At the r2SCAN level, Ti4C3 (space group C2/m) shows a Ti 3d electron count per atom (filled states) of 2.8, a titanium 3d band centre (filled states only, Fermi level at zero) of -2.57 eV, a C 2p electron count per atom (filled states) of 3.4 and a carbon 2p band centre (filled states only, Fermi level at zero) of -3.41 eV.